Simulation summary

The (010) surface of hafnium zirconium nitride Hf$_{2}$Zr$_{3}$N$_{4}$ in C2/m, no. 12 was studied in RPBE, where its adsorption energy of C by RPBE equals -0.28 eV, its adsorption energy of O by RPBE equals -2.38 eV and its adsorption energy of C less that of O by RPBE equals 2.10 eV.